At the r²SCAN level, nitrogen impurity on the Si site at the C49 TiSi₂(021)/Si(110) interface (1.19×10¹⁴ cm⁻²) (remark: another sort of site lies lower; the contact is strongly strained; a lone dopant may differ; an idealized interface; this method failed its lab check) shows an energy of the interstitial configuration at the interface, measured from the primary interface site of -0.83 eV, an interstitial impurity energy in bulk C49-TiSi₂ relative to the main interface site of 1.52 eV and a substitutional impurity energy on the Si site in bulk C49-TiSi₂, relative to the main interface site of 1.94 eV. At the HSE level, a substitutional Al impurity (Ge or Si site) at the Ge-on-Si(001) interface (1.69×10¹⁴ cm⁻²) shows an energy difference ΔE for Si-site substitution in bulk-like Si, measured from the main interface site of 0.66 eV, a substitutional impurity energy in the second atomic plane of germanium, referenced to the principal interface site of 0.00 eV and an energy difference ΔE for Ge-site substitution in bulk-like Ge, measured from the main interface site of -0.10 eV. According to HSE, the hydrogen interstitial at the interface between AlN and the GaN(0001) substrate (2.85×10¹⁴ cm⁻²) has an energy of the interstitial configuration at the interface, measured from the primary interface site of 0.00 eV and a relative energy of an interstitial in the bulk of AlN (main interface site as zero) of 0.00 eV. At the HSE level, the GaP/Si(001) heterojunction with Sn replacing an interfacial Si atom (1.69×10¹⁴ cm⁻²) shows an energy difference ΔE for Si-site substitution in bulk-like Si, measured from the main interface site of 0.08 eV, a solute energy relative to the main interface site (Si site, third atomic layer on the Si side) of 0.06 eV and an energy with respect to the main interfacial site when replacing Si in the first atomic layer of silicon of 0.00 eV. At the r²SCAN level, Si→C substitution at the TiSi(010)/Si(110) junction interface (1.59×10¹⁴ cm⁻²) (remark: another sort of site lies lower; the contact is strongly strained; an idealized interface; this method failed its lab check) shows a ΔE (substituting for Si in TiSi atomic layer 2, relative to the main interface site) of 0.00 eV, a relative energy of an interstitial in the bulk of TiSi (main interface site as zero) of 0.88 eV and an energy change on moving the impurity from the main interface site to the Si site in the bulk of TiSi of 1.21 eV. According to r²SCAN, Se_Si at the PtSi(001)/Si(001) interface (0.84×10¹⁴ cm⁻²) (remark: an idealized interface; this method failed its lab check) has an energy difference ΔE for Si-site substitution in bulk-like Si, measured from the main interface site of 1.95 eV, a substitutional impurity energy in the seventh atomic plane of silicon, referenced to the principal interface site of 1.77 eV, a solute energy relative to the main interface site (Si site, third atomic layer on the Si side) of 0.57 eV, a substitutional impurity energy in the second atomic plane of silicon, referenced to the principal interface site of 0.14 eV, an energy with respect to the main interfacial site when replacing Si in the first atomic layer of silicon of 0.00 eV and an energy of the interstitial configuration at the interface, measured from the primary interface site of -0.09 eV. At the r²SCAN level, Si→Al substitution at the NiSi(010)/Si(001) junction interface (1.69×10¹⁴ cm⁻²) (remark: an idealized interface; this method failed its lab check) shows an energy difference ΔE for Si-site substitution in bulk-like Si, measured from the main interface site of 1.54 eV, a substitutional impurity energy in the seventh atomic plane of silicon, referenced to the principal interface site of 1.50 eV, a solute energy relative to the main interface site (Si site, third atomic layer on the Si side) of 1.17 eV, an energy with respect to the main interfacial site when replacing Si in the first atomic layer of silicon of 0.40 eV, a ΔE (substituting for Si in NiSi atomic layer 2, relative to the main interface site) of 0.05 eV and an energy relative to the main interface site (Si site, third atomic layer of NiSi) of 0.00 eV. At the r²SCAN level, Si→As substitution at the TiSi(111)/Si(001) junction interface (1.12×10¹⁴ cm⁻²) (remark: an idealized interface; this method failed its lab check) shows an energy difference ΔE for Si-site substitution in bulk-like Si, measured from the main interface site of 0.90 eV, a substitutional impurity energy in the seventh atomic plane of silicon, referenced to the principal interface site of 0.81 eV, a solute energy relative to the main interface site (Si site, third atomic layer on the Si side) of 0.37 eV, a substitutional impurity energy in the second atomic plane of silicon, referenced to the principal interface site of 0.19 eV, an energy with respect to the main interfacial site when replacing Si in the first atomic layer of silicon of 0.25 eV and a site energy w.r.t. the main interface site (substituting for Si, 1st TiSi atomic layer) of 0.22 eV. According to r²SCAN, In substituting for Al or Ga at the AlN/GaN(0001) interface (2.85×10¹⁴ cm⁻²) has an energy change on moving the impurity from the main interface site to the Ga site in the bulk of GaN of 0.13 eV, a ΔE vs. main interface site (replacing Ga, GaN atomic layer 5) of 0.13 eV, an energy relative to the main interface site (Ga site, third atomic layer of GaN) of 0.12 eV, a site energy w.r.t. the main interface site (substituting for Ga, 1st GaN atomic layer) of 0.14 eV, a ΔE (substituting for Al in AlN atomic layer 2, relative to the main interface site) of 0.00 eV and an energy change on moving the impurity from the main interface site to the Al site in the bulk of AlN of 0.00 eV. According to HSE, an interfacial Tl_Ge or Tl_Si defect in the Si₀.₅Ge₀.₅/Si(001) heterostructure (1.69×10¹⁴ cm⁻²) (remark: the alloy is an ordered stand-in) has an energy difference ΔE for Si-site substitution in bulk-like Si, measured from the main interface site of 0.29 eV, a ΔE (substituting for Ge in Si₀.₅Ge₀.₅ atomic layer 2, relative to the main interface site) of 0.08 eV, a ΔE (substituting for Si in Si₀.₅Ge₀.₅ atomic layer 2, relative to the main interface site) of 0.00 eV and an energy change on moving the impurity from the main interface site to the Si site in the bulk of Si₀.₅Ge₀.₅ of -0.06 eV. According to r²SCAN, Zr substituting for Co at the CoSi₂(001)/Si(001) interface with a half monolayer of Co (1.69×10¹⁴ cm⁻²) (remark: another sort of site lies lower; the contact is strongly strained; a lone dopant may differ; an idealized interface; this method failed its lab check) has an energy of an interstitial in Si away from the interface, relative to the main interface site of 2.98 eV, a relative total energy with the impurity replacing an interfacial Co atom, main interface site as zero of 0.00 eV, an energy of the interstitial configuration at the interface, measured from the primary interface site of -0.76 eV, a site energy w.r.t. the main interface site (substituting for Co, 1st CoSi₂ atomic layer) of 0.97 eV, an energy change on moving the impurity from the main interface site to the Co site in the bulk of CoSi₂ of 2.17 eV and a relative energy of an interstitial in the bulk of CoSi₂ (main interface site as zero) of 0.96 eV. According to HSE, Sb_Si at the A-type NiSi₂/Si(111) interface (1.95×10¹⁴ cm⁻²) (remark: a nearly equal site gives another shift; a lone dopant may differ; an idealized interface; the same calculation in r2SCAN failed its lab check) has an energy difference ΔE for Si-site substitution in bulk-like Si, measured from the main interface site of 0.71 eV, a solute energy relative to the main interface site (Si site, third atomic layer on the Si side) of 0.43 eV, an energy with respect to the main interfacial site when replacing Si in the first atomic layer of silicon of 0.15 eV, a site energy w.r.t. the main interface site (substituting for Si, 1st NiSi₂ atomic layer) of 0.00 eV and an energy change on moving the impurity from the main interface site to the Si site in the bulk of NiSi₂ of 1.31 eV.